Calculated properties

Compound; Space group; Theory; Remark; Result
K2Ba3Nb2Re2O13; C2/m; r²SCAN; -; "volume of the conventional unit cell (88 atoms) 1373 Å³; volume per atom 15.60 Å³"
cubic Ca1 Pt1 Si1; P213; r2SCAN+rVV10; -; "volume of the conventional unit cell (12 atoms) 253.0 Å³; volume per atom 21.08 Å³"
tetragonal Ga1 Hf1 Ni1; I4mm; GGA-PBEsol; -; conventional cell volume (6 atoms) 89.52 Å³
cubic C1 Fe3 Zn1; Pm-3m; GGA-PBE; -; volume of the unit cell (5 atoms) 54.19 Å³
GdVO4; I41/a; r²SCAN; -; "unit cell volume (Z = 4) 292.4 Å³; volume per atom 12.19 Å³"
monoclinic La1 Lu1 O6 V2; P21; r2SCAN+U; -; "conventional cell volume 232.4 Å³; number of atoms in the cell 20"
cubic Li1 Mg2 Si1; Fm-3m; GGA-PBE; -; volume of the unit cell (Z = 4) 289.9 Å³
rhombohedral Ag4 Nb1; R-3m; PET-OMat-S (machine-learned potential); -; "unit-cell volume (hexagonal axes) 268.5 Å³; number of atoms in the cell 15"
monoclinic As2 Ga6 N1 Sb3; Pm; GGA-PBEsol; -; "cell volume V 280.3 Å³; number of formula units Z 1; volume per atom 23.36 Å³"
tetragonal Na2 O1 Sb2 Ti2; I4/mmm; SCAN; -; unit-cell volume (14 atoms) 283.1 Å³
tetragonal C1 Mo2; I41/amd; r²SCAN; -; unit cell volume (12 atoms) 147.7 Å³
orthorhombic Ge1 Pd2 Si3; F222; PET-OMat-S (machine-learned potential); doubtful: it relaxed to a cell whose proportions differ from the given one's by over 8%; "volume of the conventional unit cell 380.0 Å³; number of formula units Z 4"
rhombohedral Cd3 S3 Se2 Zn2; R3m; PET-MAD-S 1.6+D3(BJ) (machine-learned potential); -; "cell volume V (hexagonal axes) 716.0 Å³; number of formula units Z 3"
tetragonal Hf1 Ni4 P4; P4/mmm; r²SCAN; -; unit cell volume (9 atoms) 125.2 Å³
D019 Ni3Sn; -; GGA-PBEsol; -; "unit cell volume (8 atoms) 99.37 Å³; volume per atom 12.42 Å³"
cubic Si1 Ti7; Im-3m; r²SCAN; -; "volume of the unit cell (16 atoms) 267.0 Å³; volume per atom 16.69 Å³"
orthorhombic Er3 Pd2 V9; Immm; GGA-PBE; -; cell volume (28 atoms) 491.4 Å³
VOF2·H2O; Cm; r2SCAN+rVV10; -; "volume of the conventional unit cell 151.5 Å³; number of formula units Z 2"
orthorhombic Fe1 In2 Ru1 Sc2; Amm2; HSE; -; cell volume (12 atoms) 212.3 Å³
hcp Tm; -; r²SCAN; -; "volume of the unit cell 61.24 Å³; number of atoms in the cell 2; volume per atom 30.62 Å³"
orthorhombic In2 O2 Y5; Imma; r²SCAN; -; unit cell volume (36 atoms) 852.1 Å³
tetragonal Ba1 O6 Sr1 Ti1 Zr1; P4/n; rigid-ion Morse (force field); doubtful; "conventional cell volume 268.5 Å³; number of formula units Z 2; volume per atom 13.43 Å³"
trigonal S3 Sr1 Y2; P-3m1; GGA-PBEsol; -; "cell volume 132.2 Å³; number of atoms in the cell 6"
tetragonal Ga1 Ir2 La1 P1; P4/nmm; r²SCAN; -; unit cell volume (Z = 2) 176.7 Å³